Simulation summary

Q: What does PET-OMAD-S+D3(BJ) (machine-learned potential) give for InSbSSe<sub>2</sub> in P3m1 (remark: without LO-TO splitting)?
A: The ω<sub>max</sub>(Γ) is 236 cm-1.

Q: What does DFT (r2SCAN) give for PtTiSi in Pnma?
A: The direction-averaged coefficient of linear thermal expansion (CLTE) at room temperature is 8.3 ppm/K, the mean CLTE, 300 K to 1000 K is 9.1 ppm/K, the fully quasi-harmonic thermal expansion coefficient at room temperature is 8.7 ppm/K, the electronic thermal expansion coefficient α<sub>el</sub> is 0.1 ppm/K, the Grüneisen parameter γ at room temperature is 1.98 and the thermal pressure coefficient at room temperature is 5.0 MPa/K.

Q: What does r2SCAN+rVV10 shifted to the HSE06 gap give for Sr2GaGeP in P21/m?
A: The index of refraction for b-polarized light (589 nm) is 3.31, the principal refractive index at 589 nm (axis nearly normal to the ab plane) is 3.12 and the principal refractive index at 589 nm (5° from a) is 3.86.

Q: What does AM05 give for Bi at the Sn position in GeSi<sub>5</sub>C<sub>5</sub>Sn in Pm (substituted fraction x = 1/4) (remark: doubtful: it includes the strain energy of another functional's geometry)?
A: The substitutional energy is 2.45 eV.

Task: estimate the MACE-MPA-0 (machine-learned potential) result for Ta3N2S in P63/mmc.
Answer: wavenumber of the lowest-lying optical phonon at the Brillouin zone centre (negative if imaginary) 30.65 cm-1

Task: estimate the DFT (r2SCAN) result for Al<sub>3</sub>Cu<sub>2</sub>PdHf<sub>3</sub> in P-62m.
Answer: main component V<sub>zz</sub> of the EFG tensor at Hf -19.2 ×10²¹ V/m², (V<sub>xx</sub> − V<sub>yy</sub>)/V<sub>zz</sub> at the Hf site 0.34, magnitude of C<sub>Q</sub>(Hf) 1564 MHz, Hf NQR frequency ν<sub>NQR</sub> (highest line) 331 MHz, main component V<sub>zz</sub> of the EFG tensor at Pd -5.51 ×10²¹ V/m² and (V<sub>xx</sub> − V<sub>yy</sub>)/V<sub>zz</sub> at the Pd site 0.00

Task: estimate the DFT (r2SCAN) result for La<sub>2</sub>H<sub>4</sub>S in R-3m.
Answer: per-atom electron population of the occupied La(5d) states 1.8, per-atom electron population of the occupied La(4f) states 0.2, band center ε_4f − E<sub>VBM</sub> of occupied La states -1.66 eV, per-atom electron population of the occupied H(1s) states 1.1, band center ε_1s − E<sub>VBM</sub> of occupied H states -2.25 eV and per-atom electron population of the occupied S(3p) states 4.7

Task: estimate the hybrid DFT (HSE06) result for BaY4Si5O17 in P21/m.
Answer: calculated bandgap 6.65 eV

Q: What does DFT (r2SCAN) give for Tm2Cu2In in P4/mbm?
A: The reflectance dip wavelength is 490 nm and the dip reflectivity R<sub>dip</sub> is 42 %.

Q: What does r2SCAN with HSE06 band edges give for Ni at the Mg position in melilite-type MgBa<sub>2</sub>Ge<sub>2</sub>O<sub>7</sub>?
A: The number of unpaired electrons per defect of charge +1 is 3, the number of unpaired electrons per defect of charge 0 is 2 and the number of unpaired electrons per defect of charge -1 is 1.

Task: estimate the DFT (r2SCAN) result for CuPdSe in C2/m.
Answer: Fermi-level density of states 0.50 per eV per atom

Q: What does r2SCAN+rVV10 give for PrK<sub>2</sub>Br<sub>5</sub> in Pnma?
A: The a-axis hole effective mass is 2.2 mₑ, the hole effective mass along c is 14 mₑ and the hole effective mass along b is 19 mₑ.

Task: estimate the DFT (r2SCAN) result for SnRbPO<sub>4</sub> in P2<sub>1</sub>/m.
Answer: a-axis hole effective mass 1.6 mₑ and hole effective mass along b 5.3 mₑ

Q: What does DFT-PBEsol give for HgPbSe<sub>2</sub> in I-42d (remark: without LO-TO splitting)?
A: The ω<sub>max</sub>(Γ) is 161 cm-1.

Task: estimate the r2SCAN+rVV10 result for GaNiLu in Pnma.
Answer: atomic volume 16.6 Å3/atom

Q: What does r2SCAN+rVV10 give for C<sub>2</sub>H<sub>8</sub>ONI in P-1?
A: The magnitude of C<sub>Q</sub>(N) is 0.962 MHz, the N NQR frequency ν<sub>NQR</sub> (highest line) is 0.857 MHz, the main component V<sub>zz</sub> of the EFG tensor at I is 5.70 ×10²¹ V/m², the (V<sub>xx</sub> − V<sub>yy</sub>)/V<sub>zz</sub> at the I site is 0.65, the magnitude of C<sub>Q</sub>(I) is 94.8 MHz and the I NQR frequency ν<sub>NQR</sub> (highest line) is 26.6 MHz.

Task: estimate the r2SCAN shifted to the HSE06 gap result for EuSbF<sub>8</sub> in P2<sub>1</sub>/m.
Answer: refractive index at 589 nm normal to the ab plane 1.45, index of refraction for a-polarized light (589 nm) 1.46 and index of refraction for b-polarized light (589 nm) 1.49

Task: estimate the r2SCAN+rVV10 with HSE06 band edges result for I-42d CuInSe2(110) on R3m BaTiO3(11-20).
Answer: hole barrier from CuInSe<sub>2</sub> into BaTiO<sub>3</sub> 2.65 eV and electron barrier from BaTiO<sub>3</sub> into CuInSe<sub>2</sub> -0.27 eV

Task: estimate the DFT (r2SCAN) result for MgTaNbO6 in P21212 (at 300 K).
Answer: κ<sub>L</sub>,a 7.4 W/m-K, κ<sub>lat</sub> (b axis) 4.8 W/m-K and lattice part of the thermal conductivity along c 5.2 W/m-K

Task: estimate the r2SCAN with HSE06 band edges result for Li at the Mg position in tilasite (CaMgAsO<sub>4</sub>F) (optimal growth conditions for forming the defect).
Answer: formation energy (charge 0, Fermi level at VBM) 1.86 eV and formation energy (charge -1, Fermi level at VBM) 3.69 eV

Q: What does r2SCAN+U give for NpLaCl<sub>6</sub> in P-6?
A: The E<sub>hull</sub> is 1 meV atom⁻¹ and the ρ is 4.61 g/cc.

Q: What does hybrid DFT (HSE06) give for NiY<sub>2</sub>O<sub>4</sub> in I4/mmm (lattice parameters set to La<sub>2</sub>NiO<sub>4</sub> values)?
A: The total magnetic moment per atom is 0.00 Bohr magnetons per atom.

Q: What does DFT (r2SCAN) give for MoScGe in P-62m?
A: The formation energy per atom is -0.44 eV/atom.

Q: What does LDA+U give for MoSrS<sub>4</sub> in I4<sub>1</sub>/a?
A: The bulk modulus is 45 GPa.

Q: What does DFT (r2SCAN) give for In<sub>3</sub>Zr<sub>5</sub>Hf in P6<sub>3</sub>/mcm?
A: The Fermi-level DOS including spin-orbit effects is 1.05 per eV per atom.

Q: What does HSEsol+SOC give for W2PtAl3 in R-3m?
A: The atomic volume is 14.3 Å3/atom.

Task: estimate the HSE06 with spin–orbit coupling result for CdSiAsP in Cc.
Answer: intrinsic electrical conductivity divided by the relaxation time at 900 K 5.9e-05 ×10¹⁸ per Ω m s

Q: What does DFT (r2SCAN) give for MnKS<sub>2</sub> in C2/m?
A: The formation energy per atom is -1.07 eV/atom.

Q: What does DFT (r2SCAN) give for Cr<sub>3</sub>ScMg<sub>2</sub>S<sub>8</sub> in R-3m?
A: The calculated bandgap is 1.87 eV.

Task: estimate the r2SCAN+rVV10 result for uranium zirconium selenide (UZr2Se6) in P-31m, no. 162.
Answer: E<sub>hull</sub> 35 meV atom⁻¹, E<sub>coh</sub> per atom 5.31 eV/atom, ρ 6.03 g/cc and formation energy with SOC -1.521 eV/atom

Q: What does DFT (r2SCAN) give for PdNaK<sub>2</sub>F<sub>6</sub> in I4/mmm?
A: The calculated smallest valence-to-conduction band separation at the same k-point is 0.97 eV.

Q: What does DFT (r2SCAN) give for Rh<sub>7</sub>Co<sub>2</sub> in P-31m?
A: The formation energy per atom is 0.03 eV/atom.